Calculated properties

Formula & Symmetry & Functional & Result \\
\hline
KAlTe$_{2}$ & I4/mcm, No. 140 & r²SCAN+rVV10 & one-dimensional rms displacement of K atoms at 0 K 0.067 Å; one-dimensional rms displacement of Al atoms at 0 K 0.055 Å; one-dimensional rms displacement of Te atoms at 0 K 0.042 Å \\
Pt3Ge2 & Pnma & r2SCAN & one-dimensional rms displacement of Pt atoms at 0 K 0.033 Å; one-dimensional rms displacement of Ge atoms at 0 K 0.040 Å \\
Y$_{3}$Mg$_{2}$TiS$_{8}$ & R$\bar{3}$m, No. 166 & r2SCAN & one-dimensional rms displacement of Y atoms at 0 K 0.042 Å; one-dimensional rms displacement of Mg atoms at 0 K 0.059 Å; one-dimensional rms displacement of Ti atoms at 0 K 0.048 Å; one-dimensional rms displacement of S atoms at 0 K 0.052 Å \\
Ba$_{2}$La$_{2}$O$_{5}$ & Pnma, No. 62 & r2SCAN & one-dimensional rms displacement of Ba atoms at 0 K 0.040 Å; one-dimensional rms displacement of La atoms at 0 K 0.036 Å; one-dimensional rms displacement of O atoms at 0 K 0.069 Å \\
Ba$_{2}$N$_{2}$I & C2/c, No. 15 & r²SCAN+rVV10 & one-dimensional rms displacement of Ba atoms at 0 K 0.040 Å; one-dimensional rms displacement of N atoms at 0 K 0.063 Å; one-dimensional rms displacement of I atoms at 0 K 0.044 Å \\
Ba4Y2Cu6O13 & Pmmm & r2SCAN & one-dimensional rms displacement of Ba atoms at 0 K 0.036 Å; one-dimensional rms displacement of Y atoms at 0 K 0.036 Å; one-dimensional rms displacement of Cu atoms at 0 K 0.041 Å; one-dimensional rms displacement of O atoms at 0 K 0.061 Å \\
SrMn2P2 & I4/mmm & r2SCAN & one-dimensional rms displacement of Sr atoms at 0 K 0.048 Å; one-dimensional rms displacement of Mn atoms at 0 K 0.045 Å; one-dimensional rms displacement of P atoms at 0 K 0.051 Å \\
LiNdP$_{4}$N$_{8}$ & Pnma, No. 62 & r2SCAN & one-dimensional rms displacement of Li atoms at 0 K 0.078 Å; one-dimensional rms displacement of Nd atoms at 0 K 0.033 Å; one-dimensional rms displacement of P atoms at 0 K 0.036 Å; one-dimensional rms displacement of N atoms at 0 K 0.051 Å \\